First-principles data

UCr2Na3Se6 in No. 12 by r²SCAN → NN Cr–Se separation 2.63 Å, NN U–Se separation 2.85 Å, NN Na–Se separation 2.87 Å